Computed values

Task: estimate the PBE result for NiFe2 (space group Fm-3m).
Answer: conventional cell volume 165.2 Å³ and number of atoms in the cell 12

Q: What does r2SCAN give for EuV₂Al₂₀ (space group #227)?
A: The unit cell volume (184 atoms) is 3007 Å³.

Task: estimate the MACE-MPA-0 (machine-learned potential) result for CaSm (space group R-3m).
Answer: cell volume (hexagonal axes) 219.5 Å³, number of formula units Z 3 and volume per atom 36.58 Å³

Q: What does HSE06+D3(BJ) give for AuGaTe₂ (space group #1)?
A: The unit cell volume (Z = 1) is 102.1 Å³.

Task: estimate the PBEsol result for Ga6N2P3As (space group P3m1).
Answer: conventional cell volume (12 atoms) 209.6 Å³

Task: estimate the r2SCAN result for LaFeSiH (space group #62).
Answer: conventional cell volume 272.2 Å³ and number of atoms in the cell 16

Task: estimate the PBEsol result for Pb₄ZnSe₂Te₃ (space group #107).
Answer: conventional cell volume 590.2 Å³ and number of formula units Z 2

Q: What does r2SCAN give for Fe₆AlSb₃ (space group #176)?
A: The unit cell volume (20 atoms) is 341.6 Å³.

Q: What does optB88-vdW give for SnReS₄ (space group #187)?
A: The cell volume is 124.6 Å³ and the number of formula units Z is 1.

Task: estimate the PBEsol result for Pb₃SnS₄ (space group #65).
Answer: unit cell volume (16 atoms) 402.9 Å³

Q: What does SevenNet-0 (machine-learned potential) give for LaAu₂ZnGa₂ (space group #164)?
A: The unit-cell volume (Z = 1) is 121.7 Å³.

Q: What does r2SCAN give for BaSrPdTeO6 (space group I-4)?
A: The cell volume V (Z = 2) is 279.0 Å³.